Calculated properties

- Ta2NbW3C3 (P3m1): r²SCAN+D3(BJ)-ATM unit cell volume (9 atoms) 117.4 Å³
- Sn2SiGeTe6 (P31m): r²SCAN+rVV10 unit cell volume 317.4 Å³, number of formula units Z 1
- In8P3NAs4 (R3m): MACE-MPA-0 (machine-learned potential) unit cell volume (hexagonal axes, Z = 3) 1269 Å³
- GeSc2S2Te2 (R3m): rev-vdW-DF2 unit cell volume (hexagonal axes) 551.7 Å³, number of formula units Z 3
- ilmenite-type zinc metagermanate: PET-MAD-S 1.6 (machine-learned potential) unit cell volume (hexagonal axes, 30 atoms) 295.8 Å³, volume per atom 9.859 Å³
- strontium orthosilicate (P-3m1): r2SCAN unit cell volume 207.1 Å³, number of formula units Z 2
- Pb4SnSe5 (I4/mmm): LDA unit cell volume 555.9 Å³, number of formula units Z 2
- Ge2N3H (Cmc2_1): r2SCAN unit cell volume (24 atoms) 277.4 Å³
- Mn6In2CN (P4/mmm): PET-OMat-S (machine-learned potential) unit cell volume 121.7 Å³, number of formula units Z 1, volume per atom 12.17 Å³
- SrMo2P2 (I4/mmm): r2SCAN unit cell volume 197.3 Å³, number of formula units Z 2
- Mg2ScZrAu2Ag2 (P-4m2): PET-OMat-S (machine-learned potential) unit cell volume 152.3 Å³, number of atoms in the cell 8, volume per atom 19.04 Å³
- Sr2InNbO6 (P2_1/c): MACE-MPA-0 (machine-learned potential) unit cell volume 278.6 Å³, number of atoms in the cell 20, volume per atom 13.93 Å³
- IrMoO5 (Amm2): PBEsol unit cell volume (14 atoms) 181.0 Å³, volume per atom 12.93 Å³
- BaZrSiO5 (C2/c): MACE-MPA-0 (machine-learned potential) unit cell volume (Z = 4) 477.7 Å³
- InGa3AsSb3 (R3m): r2SCAN unit cell volume (hexagonal axes) 692.9 Å³, number of formula units Z 3, volume per atom 28.87 Å³
- chalcopyrite cadmium germanium arsenide: r2SCAN unit cell volume 404.2 Å³, number of atoms in the cell 16
- MnFe2Ga (Fm-3m): r2SCAN (remark: not the ground state; doubtful) unit cell volume (16 atoms) 198.8 Å³
- CuPt-type PtAg: SevenNet-l3i5 (machine-learned potential) unit cell volume (hexagonal axes) 99.37 Å³, number of atoms in the cell 6, volume per atom 16.56 Å³
- VFeGa (I4mm): r2SCAN unit cell volume (6 atoms) 73.47 Å³, volume per atom 12.24 Å³
- ZrTi4VN6 (P3m1): PBEsol unit cell volume 114.6 Å³, number of atoms in the cell 12, volume per atom 9.550 Å³
- YTaGa (P4/nmm): LDA unit cell volume (Z = 2) 123.2 Å³
- Au4Cu3 (I4/mmm): HSE06 (remark: doubtful: it relaxed to a cell whose proportions differ from the given one's by over 8%) unit cell volume 212.9 Å³, number of formula units Z 2
- AuCrC2O6 (R-3): MACE-MPA-0 (machine-learned potential) (remark: doubtful: it relaxed to a cell whose proportions differ from the given one's by over 8%) unit cell volume (hexagonal axes) 354.6 Å³, number of atoms in the cell 30
- LuVF6 (Imma): r²SCAN+U unit cell volume (32 atoms) 658.2 Å³